At the r²SCAN level, NbV4Fe5 (space group P4/mmm, No. 123) shows a magnetisation μ_0M of 0.43 T and a degree of spin polarisation at the Fermi energy of 20 %. At the r²SCAN+rVV10 level, Na3AcNp2Te6 (space group C2/m, No. 12) shows a magnetisation μ_0M of 0.23 T. According to r²SCAN, Fr3OsF7 (space group P4/mbm, No. 127) has a magnetisation μ_0M of 0.097 T. At the r²SCAN+U level, NaAgFeF6 (space group P42nm, No. 102) shows a magnetisation μ_0M of 0.39 T. According to r²SCAN+U+rVV10, Rb3Tl3CrBr8 (space group C2/m, No. 12) has a magnetisation μ_0M of 0.080 T. At the r²SCAN level, Ra3YbNb2O9 (space group P-3m1) shows a magnetisation μ_0M of 0.001 T and a degree of spin polarisation at the Fermi energy of -79 %. According to r²SCAN, cubic Yb2O3 has a magnetisation μ_0M of 0.17 T. At the r²SCAN level, Tl2Ca2PuO6 (space group C2/m, No. 12) shows a magnetisation μ_0M of 0.12 T. According to r²SCAN+U, VMo2O6 (space group P42/mnm, No. 136) has a magnetisation μ_0M of 0.59 T and a degree of spin polarisation at the Fermi energy of 100 %. At the r²SCAN level, YSc2AuN (space group P4/mmm, No. 123) shows a magnetisation μ_0M of 0.12 T and a degree of spin polarisation at the Fermi energy of -6 %. At the r²SCAN+U level, Cs2UBr4F2 (space group C2/m, No. 12) shows a magnetisation μ_0M of 0.076 T. At the r²SCAN+U level, NaTl2CrF6 (space group Fm-3m) shows a magnetisation μ_0M of 0.23 T. At the r²SCAN level, CaPuO2(SeO3)2 (space group P-1, No. 2) shows a magnetisation μ_0M of 0.13 T. According to r²SCAN, TaV5Mn6 (space group Cmmm, No. 65) has a magnetisation μ_0M of 0.14 T and a degree of spin polarisation at the Fermi energy of 17 %. At the r²SCAN+U level, Li8CoO6 (space group P63cm, No. 185) shows a magnetisation μ_0M of 0.42 T. At the r²SCAN+U level, CrSb3(PO4)6 (space group R3, No. 146) shows a magnetisation μ_0M of 0.079 T. At the r²SCAN level, Mn5Ir (space group Cmmm) shows a magnetisation μ_0M of 0.42 T and a degree of spin polarisation at the Fermi energy of -15 %. At the r²SCAN+U level, Y3CrO6 (space group R-3, No. 148) shows a magnetisation μ_0M of 0.26 T. According to r²SCAN, La6Mg3N (space group R-3m, No. 166) has a magnetisation μ_0M of 0.090 T and a degree of spin polarisation at the Fermi energy of 8 %. At the r²SCAN+U+rVV10 level, CrH2P3O10·2H2O (space group P2/c) shows a magnetisation μ_0M of 0.16 T. According to r²SCAN, Cs3EuF6 (space group R-3m, No. 166) has a magnetisation μ_0M of 0.27 T. According to r²SCAN, YFe2Si2 (space group I4/mmm, No. 139) has a magnetisation μ_0M of 0.75 T and a degree of spin polarisation at the Fermi energy of 13 %. According to r²SCAN, TiNb14Ir (space group Cmmm, No. 65) has a magnetisation μ_0M of 0.056 T and a degree of spin polarisation at the Fermi energy of -1 %. According to r²SCAN+U+rVV10, PbVBr4 (space group C2/m) has a magnetisation μ_0M of 0.19 T.